DFT results

Formula	Space group	System	Functional	Remark	Result
NaCaCdP	F-43m, no. 216	-	DFT (LDA)	-	volume 21 Å³ per atom
SrMg5Pd2	Immm, no. 71	-	DFT-r2SCAN	metallic, and in good metals electrons carry most of the heat	bulk over shear modulus 2.22; longitudinal sound speed 4.38 km/s; transverse sound speed 2.32 km/s; mean sound speed 2.59 km/s; Debye temperature 272 K; minimum lattice thermal conductivity 0.62 W/(m K)
ErCd3	Cmcm, no. 63	-	DFT-r2SCAN	-	permittivity at 633 nm (ε1) -8.1; permittivity at 633 nm (ε2) 16
CrTiN2	R-3m	-	r2SCAN + SOC	-	magnetic anisotropy constant -0.41 MJ/m³; magnetic anisotropy energy -0.094 meV per magnetic atom; spin magnetisation 0.65 T
α-calcium zinc phosphate	-	p-type carriers	r2SCAN + SOC	The holes are so heavy that they may hop rather than move in bands, which the calculation assumes	highest power factor over relaxation time (300 K) 7.3 ×10¹⁰ W/(m K² s); highest power factor over relaxation time (600 K) 7.0 ×10¹⁰ W/(m K² s); highest power factor over relaxation time (900 K) 7.9 ×10¹⁰ W/(m K² s)
ScRhW3O12	R-3	-	DFT-r2SCAN	-	density 4.73 g/cm³; energy above competing phases 38 meV/atom; cohesive energy 6.28 eV/atom
Sr15Co2Sc2Ti6O35	P-1, no. 2	-	DFT-r2SCAN	-	formation energy -3.1 eV per atom
triclinic copper tungstate	-	-	DFT-r2SCAN	-	percent change of axes for 1 percent of volume (a) 0.53; percent change of axes for 1 percent of volume (b) 0.16; percent change of axes for 1 percent of volume (c) 0.46
Y3Ga2Si3	Cmcm, no. 63	-	DFT-r2SCAN	-	states at the Fermi level per eV per atom of its element (Y 4d) 0.54; states at the Fermi level per eV per atom of its element (Ga 4s) 0.049; states at the Fermi level per eV per atom of its element (Ga 4p) 0.19; states at the Fermi level per eV per atom of its element (Si 3p) 0.17
Ca4GaSn3	Pmm2, no. 25	-	DFT-r2SCAN	-	formation energy -0.7 eV per atom
AlN (10-10)/Nb4N5 interface	-	-	r2SCAN with HSE06 band edges	this method failed its lab check	electron barrier 2.62 eV; hole barrier 2.99 eV
CdIn4Sb4Se	Cm, no. 8	neutral Sb antisite on the In site (site 4 of 4), 30-atom simulation cell, with respect to the elemental phases	BEEF-vdW	doubtful: it includes the strain energy of another functional's geometry	formation energy 1.5 eV
BaYPd2	P4/mmm	-	DFT-r2SCAN	-	electrons per atom (filled shells, Ba 5p) 5.9; band centre from the Fermi level (filled shells, Ba 5p) -14.09 eV; electrons per atom (filled shells, Y 4d) 2.0; band centre from the Fermi level (filled shells, Y 4d) -2.54 eV; electrons per atom (filled shells, Pd 4d) 9.5; band centre from the Fermi level (filled shells, Pd 4d) -3.06 eV
SrV2O5	Pmmn, no. 59	300 K	r2SCAN+U	-	cubic forces at classical thermal displacements percent of harmonic 16; four phonon percent of heat carrying phonons scattering 5; tunnelling percent of conductivity 4
Y3NbRu4	P4/mmm, no. 123	(110) facet, thickness t = 9.3 Å	PET-OMat-S (machine-learned potential)	-	surface energy 1.5 J/m²
Na2OsO5(O2)	P21, no. 4	-	DFT-r2SCAN	-	net magnetic moment 0.2 μB per atom